Computed values

HfZrPtTe6 (space group Cm, #8) by rVV10 -> unit cell volume (Z = 2) 546.6 Å³
Li6TaSb17O48 (space group C2/m) by hybrid DFT (HSE06) -> unit-cell volume (Z = 2) 1603 Å³
CsBi2O3I (space group R3m, #160) by r2SCANh -> cell volume (hexagonal axes) 655.8 Å³, number of formula units Z 3, volume per atom 31.23 Å³
ordered Mg0.5Zn0.5O (space group P3m1, #156) by MACE-MPA-0 (machine-learned potential) -> unit cell volume 49.04 Å³, number of atoms in the cell 4
Ta6NiPt (space group Pm-3, #200) by DFT (PBEsol) -> conventional cell volume (Z = 1) 132.0 Å³
Hf2VRh (space group P4/mmm, #123) by CHGNet 0.3.0 (machine-learned potential) -> cell volume V 70.50 Å³, number of atoms in the cell 4
ThGeSe (space group I4/mmm) by HISS -> unit cell volume (12 atoms) 287.2 Å³
CsHg(NO3)Cl2 (space group P63/mmc, #194) by DFT (r2SCAN) -> unit cell volume 350.7 Å³, number of atoms in the cell 16
SrPb2SnTe4 (space group P4/mmm, #123) by optB88-vdW -> unit cell volume (8 atoms) 282.7 Å³
Eu3In2P4 (space group Pnnm, #58) by rVV10 -> cell volume V (18 atoms) 455.9 Å³
VIr3Al2 (space group P4/mmm, #123) by DFT (r2SCAN) -> unit cell volume 81.12 Å³, number of atoms in the cell 6, volume per atom 13.52 Å³
10H-ZnS by DFT (PBEsol) -> conventional cell volume 384.3 Å³, number of atoms in the cell 20
Li2ZnZr2N4 (space group Pm) by hybrid DFT (HSE06) -> cell volume (Z = 1) 99.09 Å³
Cs3Fe2ZnF9 (space group P63/mmc, #194) by PBE+U -> cell volume V 504.3 Å³, number of atoms in the cell 30
SrB2O3F2 (space group P21, #4) by DFT (PBE) -> unit cell volume (16 atoms) 165.1 Å³, volume per atom 10.32 Å³
CdBeSe2 (space group Cm, #8) by DFT (r2SCAN) -> unit-cell volume (16 atoms) 357.8 Å³, volume per atom 22.36 Å³
ordered Hf1.5Ti2.5Ru (space group P1, #1) by DFT (PBEsol) -> unit cell volume (10 atoms) 170.2 Å³
In3GaN4 (space group P3m1) by DFT (LDA) -> volume of the unit cell 114.0 Å³, number of formula units Z 1
ordered In0.5Ga0.5S (space group I4/mcm, #140) by DFT (r2SCAN) -> cell volume (16 atoms) 368.2 Å³, volume per atom 23.01 Å³
SrInGaSe4 (space group I222, #23) by DFT (PBEsol) -> unit cell volume 379.1 Å³, number of atoms in the cell 14
Nb4CN3 (space group Cmm2) by DFT (LDA) -> unit-cell volume 169.7 Å³, number of atoms in the cell 16, volume per atom 10.60 Å³
TiCrO4 (space group Pmn21, #31) by MACE-MPA-0 (machine-learned potential) -> cell volume V (12 atoms) 135.0 Å³, volume per atom 11.25 Å³
YbIr3B2 (space group P6/mmm, #191) by DFT (r2SCAN) -> unit cell volume (6 atoms) 79.38 Å³, volume per atom 13.23 Å³
Cs3AuS (space group P63/mmc, #194) by DFT (r2SCAN) -> conventional cell volume (10 atoms) 512.9 Å³, volume per atom 51.29 Å³